Simulation summary

PdSSn (P213, cubic) by r²SCAN → calculated smallest direct gap 0.55 eV, calculated SOC-corrected band gap 0.18 eV
HgTe3Zn2 (Cc, monoclinic) by r²SCAN+rVV10 → calculated smallest direct gap 0.97 eV, calculated SOC-corrected band gap 0.71 eV
Br3CdHg (C2/m, monoclinic) by HSE06 → calculated smallest direct gap 3.52 eV, calculated SOC-corrected band gap 3.50 eV, calculated direct gap Eg,dir with spin-orbit coupling included 3.50 eV
HfSrTe3 (C2/m, monoclinic) by HSE06 → calculated smallest direct gap 1.82 eV, calculated SOC-corrected band gap 1.01 eV, calculated direct gap Eg,dir with spin-orbit coupling included 1.64 eV
O13Ta2Te4 (Pc, monoclinic) by r²SCAN → calculated smallest direct gap 3.21 eV
Mo2Ni3O11Te (C2/m, monoclinic) by r²SCAN+U → calculated smallest direct gap 3.00 eV
C14H14B2CuN2O8S4 (P-1, triclinic) by r²SCAN+rVV10 → calculated smallest direct gap 1.09 eV
borcarite (Ca4Mg[B4O6(OH)6](CO3)2) by HSE06 → calculated smallest direct gap 6.93 eV, calculated SOC-corrected band gap 6.74 eV